r2SCAN+U gives monoclinic Tl₂Cu₃PdF₁₂ [No. 5] a unit cell volume of 565.6 Å³ and a number of atoms in the cell of 36.

r2SCAN gives orthorhombic Rh₅PdPt₆ [No. 71] a unit cell volume (Z = 2) of 352.6 Å³.

SevenNet-0 (machine-learned potential) predicts that rhombohedral MgCu₂Zn₄ [No. 166] has a unit cell volume (hexagonal axes) of 305.2 Å³ and a number of atoms in the cell of 21.

r2SCAN+rVV10 predicts that rhombohedral CdInSbTe [No. 160] has a unit cell volume (hexagonal axes) of 416.9 Å³ and a number of atoms in the cell of 12.

r2SCAN predicts that tetragonal Li₂SrSiTe₄ [No. 121] has a unit cell volume of 485.4 Å³ and a number of formula units Z of 2.

rev-vdW-DF2 predicts that trigonal Zr₂Si₃C₄Ge [No. 156] has a unit cell volume (10 atoms) of 137.6 Å³ and a volume per atom of 13.76 Å³.

r2SCANh gives wulfenite (lead molybdate) [No. 88] a unit cell volume of 357.4 Å³ and a number of formula units Z of 4.

r2SCAN predicts that AgPb2CdO6 [Cmmm] has a unit cell volume of 285.4 Å³ and a number of atoms in the cell of 20.

r2SCAN+rVV10 predicts that In2GaSb3 [P-4m2] has a unit cell volume of 390.3 Å³ and a number of atoms in the cell of 12.

r2SCAN predicts that tetragonal CuZnFe₂S₄ [No. 121] has a unit cell volume (16 atoms) of 298.2 Å³.

LDA predicts that Al2AsSb [Pmc21] has a unit cell volume of 201.7 Å³, a number of formula units Z of 2 and a volume per atom of 25.22 Å³.

PET-OMat-S (machine-learned potential) gives KHfTe2 [R3m] a unit cell volume (hexagonal axes, Z = 3) of 379.3 Å³ and a volume per atom of 31.60 Å³.

PET-OMat-S (machine-learned potential) predicts that Ti3TaMo8 [Immm] has a unit cell volume of 383.9 Å³, a number of formula units Z of 2 and a volume per atom of 16.00 Å³.

PBE gives cubic Ni₃Ir [No. 221] a unit cell volume of 47.24 Å³ and a number of atoms in the cell of 4.

r2SCAN predicts that tetragonal La₁₉Ir₄In₁₇ [No. 83] has a unit cell volume of 1168 Å³, a number of formula units Z of 1 and a volume per atom of 29.20 Å³.

r2SCAN+D4 predicts that gamma-GaSe [R3m] has a unit cell volume (hexagonal axes) of 295.7 Å³, a number of formula units Z of 6 and a volume per atom of 24.65 Å³.

HSE06 gives orthorhombic Y₄Se₃O₄ [No. 38] a unit cell volume of 394.5 Å³ and a number of formula units Z of 2.

SevenNet-l3i5 (machine-learned potential) predicts that rhombohedral TiCrC₂ [No. 166] has a unit cell volume (hexagonal axes, 12 atoms) of 110.9 Å³.

r2SCAN predicts that orthorhombic thallium tetrafluoroborate [No. 62] has a unit cell volume (Z = 4) of 369.1 Å³ and a volume per atom of 15.38 Å³.

LDA predicts that orthorhombic germanium monosulfide has a unit cell volume (Z = 4) of 155.7 Å³.

PET-MAD-S 1.6 (machine-learned potential) predicts that trigonal tin dioxide [No. 154] has a unit cell volume (9 atoms) of 151.1 Å³.

rigid-ion Morse (force field) gives cubic Ba₂ZrTiO₆ [No. 225] a unit cell volume of 548.4 Å³ and a number of atoms in the cell of 40.

LDA gives trigonal Sc₂AlN₃ [No. 164] a unit cell volume of 59.70 Å³, a number of formula units Z of 1 and a volume per atom of 9.950 Å³.

PET-MAD-S 1.6 (machine-learned potential) gives triclinic magnesium pyrovanadate a unit cell volume of 266.8 Å³, a number of formula units Z of 2 and a volume per atom of 12.13 Å³.